{"formula": "GaS", "sg": "R3m", "xc": "PBE+D3(BJ)", "conventional cell volume (hexagonal axes, 12 atoms) [Å³]": 260.0}
{"formula": "CrZr2AsSe4", "sg": "P3m1", "xc": "r2SCAN+rVV10", "conventional cell volume (Z = 1) [Å³]": 186.6}
{"formula": "BiSbS4", "sg": "P-6m2", "xc": "PET-MAD-S 1.6 (machine-learned potential)", "conventional cell volume [Å³]": 140.7, "number of formula units Z": 1}
{"formula": "Zr4AgGa", "sg": "I422", "xc": "MS-PBEl", "conventional cell volume [Å³]": 248.8, "number of atoms in the cell": 12, "volume per atom [Å³]": 20.74}
{"formula": "Sc2GaAlN4", "sg": "P3m1", "xc": "DFT (PBEsol)", "conventional cell volume [Å³]": 99.88, "number of formula units Z": 1}
{"formula": "Zr2Se", "sg": "P4/nmm", "xc": "PET-OMAD-S (machine-learned potential)", "conventional cell volume [Å³]": 123.7, "number of atoms in the cell": 6}
{"formula": "VMo3O6", "sg": "R3", "xc": "r2SCAN+U", "conventional cell volume (hexagonal axes) [Å³]": 346.8, "number of formula units Z": 3, "volume per atom [Å³]": 11.56}
{"formula": "Ti2MoPd", "sg": "P4/mmm", "xc": "HSE06 hybrid DFT", "conventional cell volume (4 atoms) [Å³]": 62.32, "volume per atom [Å³]": 15.58}
{"formula": "Ba3Bi2O7", "sg": "I4/mmm", "xc": "r2SCAN meta-GGA", "conventional cell volume [Å³]": 425.2, "number of atoms in the cell": 24}
{"formula": "Li2TlSb", "sg": "Fm-3m", "xc": "DFT (PBEsol)", "conventional cell volume (16 atoms) [Å³]": 335.3}
{"formula": "NaTaSe2", "sg": "P-6m2", "xc": "PET-OMat-S+D3(BJ) (machine-learned potential)", "conventional cell volume [Å³]": 78.86, "number of atoms in the cell": 4}
{"formula": "Fe2In", "sg": "P-3m1", "xc": "PET-OMat-S (machine-learned potential)", "conventional cell volume [Å³]": 44.35, "number of atoms in the cell": 3, "volume per atom [Å³]": 14.78}
{"formula": "SnZrPb2O7", "sg": "C2", "xc": "HSE06 hybrid DFT", "conventional cell volume (22 atoms) [Å³]": 301.9, "volume per atom [Å³]": 13.72}
{"formula": "BaAu2GaAl", "sg": "I-4m2", "xc": "DFT (PBEsol)", "conventional cell volume (10 atoms) [Å³]": 223.7}
{"formula": "corundum-type rhodium(III) oxide", "xc": "vdW-DF-cx", "conventional cell volume (hexagonal axes, Z = 6) [Å³]": 315.3}
{"formula": "LaSnGe", "sg": "Cmcm", "xc": "r2SCAN meta-GGA", "conventional cell volume (12 atoms) [Å³]": 325.6, "volume per atom [Å³]": 27.13}
{"formula": "TiMoGe", "sg": "Pnma", "xc": "PET-OMAD-S (machine-learned potential)", "conventional cell volume (Z = 4) [Å³]": 185.5}
{"formula": "titanium carbide", "sg": "P3m1", "xc": "rVV10", "conventional cell volume [Å³]": 68.67, "number of formula units Z": 3}
{"formula": "NaOsF6", "sg": "R-3", "xc": "MS0", "conventional cell volume (hexagonal axes, 24 atoms) [Å³]": 317.4}
{"formula": "purple plague (AuAl2)", "sg": "Fm-3m", "xc": "BEEF-vdW", "conventional cell volume [Å³]": 225.0, "number of formula units Z": 4}
{"formula": "Ba4SbBr5", "sg": "C2/m", "xc": "r2SCAN meta-GGA", "conventional cell volume [Å³]": 815.7, "number of formula units Z": 2, "volume per atom [Å³]": 40.78}
{"formula": "Rh7Co2", "sg": "P-31m", "xc": "r2SCAN meta-GGA", "remark": "not the ground state", "conventional cell volume [Å³]": 119.9, "number of atoms in the cell": 9, "volume per atom [Å³]": 13.32}
{"formula": "PbSc2SnO6", "sg": "R32", "xc": "MACE-MPA-0 (machine-learned potential)", "conventional cell volume (hexagonal axes) [Å³]": 406.3, "number of atoms in the cell": 30, "volume per atom [Å³]": 13.54}
{"formula": "YFe4Al8", "sg": "I4/mmm", "xc": "DFT (PBEsol)", "conventional cell volume [Å³]": 369.1, "number of atoms in the cell": 26, "volume per atom [Å³]": 14.19}
{"formula": "La2PoTe", "sg": "P4/mmm", "xc": "PET-MAD-S 1.6 (machine-learned potential)", "conventional cell volume (4 atoms) [Å³]": 138.8}
{"formula": "Na5TaS4Cl2", "sg": "Amm2", "xc": "r2SCAN+rVV10", "conventional cell volume (Z = 2) [Å³]": 596.4}
{"formula": "WCu5", "sg": "P-62m", "xc": "DFT (PBEsol)", "conventional cell volume (6 atoms) [Å³]": 72.68, "volume per atom [Å³]": 12.11}
{"formula": "BaCu2Sb2", "sg": "I4/mmm", "xc": "r2SCAN meta-GGA", "conventional cell volume [Å³]": 712.5, "number of formula units Z": 6, "volume per atom [Å³]": 23.75}
{"formula": "Ti2IrNiSi2", "sg": "P21/m", "xc": "PET-OMat-S (machine-learned potential)", "conventional cell volume [Å³]": 167.5, "number of atoms in the cell": 12, "volume per atom [Å³]": 13.96}
{"formula": "Ti2Mn2Co2GeSi", "sg": "P-4m2", "xc": "r2SCAN meta-GGA", "conventional cell volume [Å³]": 93.68, "number of atoms in the cell": 8, "volume per atom [Å³]": 11.71}
{"formula": "AlB2", "sg": "P6/mmm", "xc": "DFT-LDA", "conventional cell volume [Å³]": 24.79, "number of formula units Z": 1, "volume per atom [Å³]": 8.262}
{"formula": "NiAs-type NbS", "sg": "P63/mmc", "xc": "DFT (PBEsol)", "conventional cell volume (Z = 2) [Å³]": 60.40, "volume per atom [Å³]": 15.10}